DFT results

Calculations on hole carriers in CdBa2As2 [#36] with HSE06 + spin-orbit coupling yield a Seebeck coefficient at 900 K (doping 1e+18 per cm³) of 610 μV/K, a Seebeck coefficient at 900 K (doping 1e+19 per cm³) of 424 μV/K, a Seebeck coefficient at 900 K (doping 1e+20 per cm³) of 241 μV/K and a Seebeck coefficient at 900 K (doping 1e+21 per cm³) of 100 μV/K.